Computed values

Compound & Space group & System & Functional & Remark & Result & observed \\
\hline
La2CBr2 & R-3m & - & r2SCAN+rVV10 shifted to the HSE06 gap & - & refractive index in the long-wavelength limit 2.65; electronic part of the relative permittivity (εel) 7.02; real refractive index (589 nm) 2.46; static electronic birefringence 0.282; birefringence at 589 nm 0.387; direct optical absorption onset E_onset at 1 μm⁻¹ 1.11 eV & - \\
Cd2Zn2SeTe3 & Amm2 & - & Stillinger-Weber (force field) & - & V/N 29.5 Å3/atom & - \\
SrLaMgTaO6 & Pc & Al on Mg's site, in the growth that favours it most & r2SCAN with HSE06 band edges & further charges may be stable & midgap formation energy -0.81 eV & - \\
Ti2CrIr2PdAl2 & P-4m2 & - & r²SCAN & - & ρλ figure of merit along the worst transport axis 18.7 ×10⁻¹⁶ Ω m²; spin polarization P of the electric current 20 % & - \\
Cd2Fe2O7 & Fd-3m & - & r2SCAN+U & - & electron effective mass 4.30 m_e & - \\
CuPt4Ni3 & I4/mmm & - & GGA-PBEsol & - & V/N 12.9 Å3/atom & - \\
As2SSe2 & C2/m & at 2 GPa & r2SCAN+D3(BJ) & - & optical reflectance for 589 nm light 50.44 %; real refractive index (589 nm) 5.034; real refractive index (193 nm) 1.185; k (193 nm) 2.041 & As2SSe2 (amorphous) at ambient pressure: refractive index = 2.7 (at 1550 nm) \\
TiV2Cr (013) surface & Immm & - & r²SCAN & - & γ_surf 2.11 J m⁻² & - \\
SrAs2O6 & P-31m & As interstitial & r2SCAN with HSE06 band edges & - & ε(3+/5+) − Ev 1.60 eV; Ec − ε(3+/5+) 3.99 eV; ε(+/3+) − Ev 2.70 eV; Ec − ε(+/3+) 2.89 eV; ε(0/+) − Ev 3.97 eV; Ec − ε(0/+) 1.62 eV & - \\
PbBi2S4 & R-3m & - & rVV10 & - & electron effective mass 0.21 m_e & - \\
YScPd2Ga2 & P-3m1 & - & r²SCAN & - & Fermi-level density of states 0.52 per eV per atom & - \\
HfZn (210) surface & Pm-3m & - & r²SCAN & - & work function Φ 4.07 eV & - \\
Hf2ZnN & Cmcm & - & r²SCAN & - & Fermi-level density of states 0.39 per eV per atom & - \\
V2O3F3 & P1 & - & r2SCAN+U shifted to the HSE06 gap & - & calculated absorption onset energy minus bandgap 0.15 eV; direct optical absorption onset E_onset at 10 μm⁻¹ 2.94 eV; direct absorption coefficient at 589 nm 0.00 per μm; theoretical maximum power conversion efficiency of a 0.5 μm thick solar cell from direct absorption 11.1 % & - \\
SrLaCuS3 & Pnma & - & r²SCAN & - & mean atoms-in-molecules (AIM) charge on Sr 1.53 e; mean atoms-in-molecules (AIM) charge on La 1.91 e; mean atoms-in-molecules (AIM) charge on Cu 0.41 e; mean atoms-in-molecules (AIM) charge on S -1.28 e & - \\
Ba3WO5Br2 & Cmcm & - & r²SCAN & - & W-site Vzz 36.6 ×10²¹ V/m²; ηQ(W) 0.04 & - \\
wurtzite-derived Mg2SbN3 & - & - & r2SCAN shifted to the HSE06 gap & - & RI at 589 nm (along a) 2.29; index of refraction for b-polarized light (589 nm) 2.27; refractive index at 589 nm for light polarized along c 2.34 & - \\
CaLa2Zn2 & Cmcm & - & r²SCAN & - & Fermi-level density of states 1.05 per eV per atom & - \\
CaZnAsI & R-3m & - & HSE06+D3(BJ) & - & calculated minimum direct energy gap 1.545 eV; directional harmonic mean hole mass ⟨1/mh*⟩⁻¹ 0.315 m_e & - \\
CoNi4Ga5 & P4/mmm & - & r²SCAN & - & interband ε2 at 0.5 eV 25; interband ε2 at 0.75 eV 22; interband ε2 at 1 eV 8.3; interband ε2 at 1.25 eV 7.8; interband ε2 at 1.5 eV 7.8; interband ε2 at 2 eV 9.6 & - \\
B1 AgBr & - & - & r2SCAN + SOC & The undoped crystal's own electrons and holes change the coefficient by 10 μV/K or more up to 10¹⁸ per cm³ at 900 K, and the second set's often at heavier doping and lower temperature too. Those values hang on the gap, and on giving electrons and holes the same relaxation time. r2SCAN usually makes a gap too narrow. HSE06 gives these bands a gap of 1.92 eV & Seebeck coefficient α at 900 K without doping -300 μV/K & - \\
Y3Cu2Au & P4/mmm & - & r²SCAN & - & average Bader volume per Y atom 16.4 Å³; average Bader volume per Cu atom 25.1 Å³; average Bader volume per Au atom 30.0 Å³ & - \\
CaNi2Sb2 & P4/nmm & - & r²SCAN & - & L* value 68; CIELAB a* 4; b* value 4; metric chroma C*ab 6 & - \\
MgCdS2 & P-4m2 & - & r2SCAN shifted to the HSE06 gap & - & refractive index in the long-wavelength limit 2.12; electronic part of the relative permittivity (εel) 4.51; real refractive index (589 nm) 2.22; static electronic birefringence 0.008; birefringence at 589 nm 0.004; Vd 15 & - \\